Simulation summary

## H3INa4 (space group No. 221)
PET-OMAD-S (machine-learned potential) results
remark: doubtful: the cell and its end members may not have kept one structure
energy of mixing from NaI and NaH in the Fm-3m structure: 199.4 meV/atom